Formula, Functional, Remark, Result
non-crystalline (SiO2)0.824(Y2O3)0.176, r2SCAN with HSE06's shift, a learned potential made the glass, calculated optical gap E_opt from Tauc extrapolation 6.690 eV; index of refraction (n) for 633 nm light 1.635
non-crystalline (Ta2O5)0.792(Sc2O3)0.094(MgO)0.113, r2SCAN with HSE06's shift, a learned potential made the glass, calculated optical gap E_opt from Tauc extrapolation 4.710 eV; index of refraction (n) for 633 nm light 2.102
non-crystalline Ge16Se75S9 (at.%), r2SCAN with HSE06's shift, "a learned potential made the glass; this method failed a lab check: Tauc gap, between like materials", calculated optical gap E_opt from Tauc extrapolation 1.705 eV
non-crystalline (SiO2)0.796(ZrO2)0.157(Al2O3)0.047, r2SCAN with HSE06's shift, a learned potential made the glass, calculated optical gap E_opt from Tauc extrapolation 6.086 eV; index of refraction (n) for 633 nm light 1.562
non-crystalline Ge19Sb18Te51Se12 (at.%), r2SCAN with HSE06's shift, "a learned potential made the glass; this method failed a lab check: Tauc gap, between like materials", calculated optical gap E_opt from Tauc extrapolation 0.693 eV
non-crystalline (Bi2O3)0.448(Al2O3)0.276(ZrO2)0.276, r2SCAN with HSE06's shift, a learned potential made the glass, calculated optical gap E_opt from Tauc extrapolation 3.524 eV; index of refraction (n) for 633 nm light 2.196
non-crystalline (Al2O3)0.299(HfO2)0.351(TiO2)0.351, r2SCAN with HSE06's shift, a learned potential made the glass, calculated optical gap E_opt from Tauc extrapolation 4.226 eV; index of refraction (n) for 633 nm light 2.007
amorphous Si90Ba10 oxide, r2SCAN with HSE06's shift, a learned potential made the glass, calculated optical gap E_opt from Tauc extrapolation 6.745 eV; index of refraction (n) for 633 nm light 1.511